DFT results

Calculations on LaCuS₂ (P2₁/c, #14) with r2SCAN+rVV10 yield a lowest zone-center optical phonon frequency of 55 cm⁻¹ and a max. Gamma-point phonon frequency (incl. LO/TO splitting) of 317 cm⁻¹. With LDA, we obtain for ScVC₂ (P6̄m2, #187) a lowest zone-center optical phonon frequency of 290 cm⁻¹ and a maximum zone-center phonon frequency without the nonanalytic correction of 765 cm⁻¹. Calculations on CrO₃ (Cmcm, #63) with r2SCAN+rVV10 yield a lowest zone-center optical phonon frequency of 54 cm⁻¹, a max. Gamma-point phonon frequency (incl. LO/TO splitting) of 1105 cm⁻¹ and an average frequency ω_avg of the polar lattice vibrations of 231 cm⁻¹.